DFT results

P-type conduction in Au3ScO6 [P-1] was studied in HSE06 with spin–orbit coupling, where its (S²σ/τ)_max at room temperature subject to abs(S) ≥ 100 μV/K equals 7.5 ×10¹⁰ W/(m K² s).
Within r2SCAN, BaPt2In9 [P6/mmm] is found to have a Ba 5d projected DOS at the Fermi level (states/eV per Ba atom) of 0.46, a Pt 5d projected DOS at the Fermi level (states/eV per Pt atom) of 0.29, an In 5s projected DOS at the Fermi level (states/eV per In atom) of 0.17 and an In 5p projected DOS at the Fermi level (states/eV per In atom) of 0.22.
Within r2SCAN, CaHfIrO6 [P-31c] is found to have a main component Vzz of the EFG tensor at Ca of -0.52 ×10²¹ V/m², an EFG asymmetry parameter η at the Ca site of 0.17, a Ca quadrupolar coupling constant CQ (absolute value) of 0.518 MHz, a highest nuclear quadrupole resonance frequency of calcium of 0.111 MHz and an EFG asymmetry parameter η at the Hf site of 0.04.
Within r²SCAN+rVV10, La4IrPS2 [P2/m] is found to have an unscreened free-electron (Drude) plasma energy of 2.38 eV, a lowest bare plasma energy over all polarisations of 1.95 eV, a lowest bulk plasmon energy of 11.96 eV, a solar absorptivity of the opaque material of 66 %, a T_lum (film thickness 10 nm) of 50 % and a width of the hyperbolic frequency range of 0.01 eV.
Ba3P4 [Fdd2] was studied in r²SCAN and r²SCAN+rVV10, where its high-frequency relative permittivity equals 8.53, its ionic dielectric constant equals 7.73, its optical refractive index equals 2.92, its birefringence equals 0.370, its normal-incidence reflectivity from ε∞ equals 0.240 and its high-frequency polarizability α∞ equals 35.6 Å³ per formula unit.
InAl4Sb5 [Imm2] (+1.5% biaxial strain in the (001) plane) was studied in PBEsol, where its lowest optical phonon frequency at Γ (imaginary shown as negative) equals 42.52 cm-1.
Ca3Zn2Ge2 [C2/m] was studied in r2SCAN, where its absorption cross section per particle volume (C_abs/V) for a small sphere immersed in water, 400 to 700 nm equals 17 μm²/μm³ and its absorption cross section per particle volume (C_abs/V) for a small sphere immersed in water, 700 to 1350 nm equals 7.0 μm²/μm³.
the cubic ZnSe(110)/tetragonal Ba4Sb2O(001) interface was studied in r²SCAN+rVV10, where its W_sep equals 0.498 J m⁻², its shortest nearest-neighbor distance across the interface equals 2.52 Å and its interface dipole Δ equals 1.48 eV.